Simulation summary

1. La2Rh4PdSb3 in P-4m2, #115: r²SCAN density of states at the Fermi level 0.55 per eV per atom
2. SrPd4SnP2 in P4/mmm, #123: r²SCAN imaginary dielectric function ε_2 (interband only) at 3 eV 7.8, imaginary dielectric function ε_2 (interband only) at 5 eV 5.6
3. Ra2VS4 in P21/m, #11: r2SCAN+rVV10 computed lowest direct bandgap 0.38 eV, computed band-gap energy (incl. SOC) 0.36 eV
4. LaPtAs in P63/mmc, #194: PBEsol (remark: doubtful) D(E) averaged from about 0.2 eV below to about 0.2 eV above E_F 0.337 states/eV per atom
5. Hf8NiIr3 in C222: r²SCAN computed VBM–CBM gap 0.00 eV
6. scheelite SrWO4, Lu at the Sr position (Lu_Sr), x_Lu = 25%: PBEsol (remark: doubtful: differences from other cells or methods may come from unequal k-meshes, smearings or other settings) max. atomic spin moment m_s 0.176 μ_B
7. Sc2CuGa8 in P4/mmm, (112) surface: r2SCAN+rVV10 γ_surf 1.07 J m⁻²
8. SrZn2Sb2 in P-3m1, #164, La at the Sr position (La_Sr): r2SCAN+rVV10 with HSE06 band edges trap level E_t − E_v (+1/0) 0.37 eV, donor ionization energy (+1/0) 0.01 eV
9. ZrCo2Ge2 in I4/mmm, #139: r²SCAN unscreened plasma frequency 3.43 eV, rms Fermi velocity ⟨v_F²⟩^(1/2) 3.73 ×10⁵ m/s, ρλ 16.9 ×10⁻¹⁶ Ω m², minimum plasma frequency 2.95 eV, maximum plasma frequency 4.22 eV, electrical resistivity times electron mean free path (ρ·λ) for transport along the best axis 12.3 ×10⁻¹⁶ Ω m²
10. orthorhombic La(CO3)(OH) in P212121, #19: HSE06 computed lowest direct bandgap 7.32 eV, computed band-gap energy (incl. SOC) 7.31 eV
11. CaAl2Si2 in P-3m1, #164, p-type carriers: HSE06 + SOC Seebeck coefficient (1e+18 cm⁻³ doping, 600 K) -49 uV/K, Seebeck coefficient (1e+19 cm⁻³ doping, 600 K) -46 uV/K, Seebeck coefficient (1e+20 cm⁻³ doping, 600 K) -2 uV/K, Seebeck coefficient (1e+21 cm⁻³ doping, 600 K) 52 uV/K
12. Hf3Zr2Sn2 in C2/m, #12: r²SCAN average volume per atom 22.1 Å³ per atom
13. In4BiSe3 in I4/mmm, #139: PET-MAD-S 1.6 (machine-learned potential) shear modulus (VRH average) 24.12 GPa, modulus of elasticity (Hill average) 63.25 GPa, elastic constant C11 94.82 GPa, elastic constant C12 29.68 GPa, elastic constant C13 36.13 GPa, elastic constant C33 111.7 GPa
14. Mn3O2F4 in Pmn21: r2SCAN+U shifted to the HSE06 gap refractive index along the a axis at 589 nm 2.03, index of refraction along b at a wavelength of 589 nm 2.00, index of refraction for c-polarized light (589 nm) 3.15
15. Ba2Sr2Au4AsP3 in C2, #5: PET-MAD-S 1.6 (machine-learned potential) average volume per atom 25.0 Å³ per atom
16. Hg3Te2Br2 in I213, #199: r2SCAN+rVV10 formation energy -0.41 eV atom⁻¹